{"compound": "Y4PtGa3", "space_group": "P1", "system": "neutral Ga on the Y site (next to 3 Ga and 4 Pt), cell size N_atoms = 32", "method": "DFT (r2SCAN)", "mean outward displacement of first-shell atoms from the defect site [Å]": 0.008, "maximum atomic displacement in the host lattice [Å]": 0.243}
{"compound": "Na2GaRhO4", "space_group": "P2/m", "method": "DFT (r2SCAN)", "hole mass along the a-axis [mₑ]": 1.2, "b-axis hole effective mass [mₑ]": 3.0, "effective hole mass along the ab-plane normal [mₑ]": 11}
{"compound": "Ti3MoCo3Al", "space_group": "P-6m2", "method": "vdW-DF3-opt1", "volume per atom [Å³/atom]": 13.4}
{"compound": "TlCoCl4", "space_group": "P-1", "method": "r²SCAN+U+rVV10", "effective mass of holes in a direction inclined at 11° to [011] [mₑ]": 3.5, "effective mass of holes in a direction inclined at 8° to [1−11] [mₑ]": 6.8, "effective mass of holes in a direction inclined at 9° to [110] [mₑ]": 8.5}
{"compound": "Sc3P2Se", "space_group": "I4/mmm", "method": "DFT (r2SCAN)", "Drude plasma frequency [eV]": 4.29, "root mean square (RMS) electron velocity on the Fermi surface [×10⁵ m/s]": 7.10, "interconnect figure of merit ρλ [×10⁻¹⁶ Ω m²]": 19.2, "minimum plasma frequency [eV]": 4.11, "ħω_p (max) [eV]": 4.38, "product of resistivity and electron mean free path along the most favourable axis [×10⁻¹⁶ Ω m²]": 18.5}
{"compound": "BaSn3S4", "space_group": "Pm", "method": "r²SCAN+rVV10 and r²SCAN", "largest longitudinal piezoelectric stress constant [C/m²]": 0.45, "max. longitudinal piezo coefficient d [pC/N]": 10.6, "largest shear piezoelectric strain coefficient [pC/N]": 30.0, "magnitude of dh [pC/N]": 6.9, "maximum longitudinal piezoelectric voltage coefficient g33* [mV m/N]": 68.8, "highest electromechanical coupling constant K² (thickness mode) [%]": 2.3}
{"compound": "Pt2CoGa", "space_group": "P4/mmm", "method": "DFT (r2SCAN)", "computed E_gap with SO coupling [eV]": 0.00}
{"compound": "Zr3RhAl3Ge2", "space_group": "P-62m", "method": "DFT (r2SCAN)", "L* (CIELAB colour)": 76, "CIELAB a* (+ red, − green)": 3, "b* coordinate in CIELAB colour space": 2, "CIE 1976 a,b chroma": 4}
{"compound": "V2Fe5", "space_group": "I4/mmm", "method": "DFT (r2SCAN)", "average net Bader charge per V atom [e]": 0.47, "average net Bader charge per Fe atom [e]": -0.19}
{"compound": "non-crystalline SiO2–Bi2O3–PbO (46.7 mol% SiO2, 19.8 mol% Bi2O3, 33.5 mol% PbO)", "method": "r²SCAN+rVV10", "remark": "a learned potential made the glass", "mass per unit volume [g/cm3]": 6.46}
{"compound": "Y5Rh2Pt2", "space_group": "Cmce", "method": "DFT (r2SCAN)", "Y 4d projected DOS at the Fermi level (states/eV per Y atom)": 0.54, "Rh 4d projected DOS at the Fermi level (states/eV per Rh atom)": 0.23, "Pt 5d projected DOS at the Fermi level (states/eV per Pt atom)": 0.11}
{"compound": "ordered Ta2.5Nb2.5Ir", "space_group": "C2/m", "method": "DFT (r2SCAN)", "shortest Nb–Ir bond length [Å]": 2.78, "shortest Ta–Ir bond length [Å]": 2.79, "shortest Nb–Nb distance [Å]": 2.80, "shortest Ta–Nb bond length [Å]": 2.80}